DFT results

Crystal, Space group, Case, Theory, Remark, Result
SrZn2Al, Pnma, -, r2SCAN meta-GGA, -, CIELAB lightness 79; redness (a*) 1; b* -1; C* 1
Sc3AuO, I4/mcm, -, r2SCAN meta-GGA, -, D(E_F) with spin-orbit interaction 0.25 per eV per atom
Ba3In2P4, C2/c, In self-interstitial, r2SCAN+rVV10 with HSE06 band edges, further charges may be stable, (+3/+1) transition level above the valence band 0.66 eV; (+3/+1) transition level below the conduction band 1.16 eV; (+1/0) donor level above the valence band 1.40 eV; (+1/0) donor level below the conduction band 0.42 eV; (0/−1) acceptor level above the valence band 1.59 eV; (0/−1) acceptor level below the conduction band 0.23 eV
CdHgMn2Te4, P3m1, on the lattice of CdHgZn2Te4, AM05, -, total magnetic moment per atom 1.2 μ_B/atom
Ti2Pd3Pt, Cmmm, -, r2SCAN meta-GGA, -, average interband dielectric loss factor ε″ over the 800–2500 nm band 36
SrZnF4, I41/a, n-type carriers, HSE06 + SOC, -, "S (600 K, doping 1e+18 cm⁻³) -508 μV/K; S (600 K, doping 1e+19 cm⁻³) -311 μV/K; S (600 K, doping 1e+20 cm⁻³) -134 μV/K"
Mg3Pd7As4, C2/m, -, r2SCAN meta-GGA, -, formation enthalpy -0.5 eV atom⁻¹
RbBiO3, R-3, -, r2SCAN meta-GGA, -, m_e* in the ab plane 0.42 m₀; electron effective mass along [001] 0.85 m₀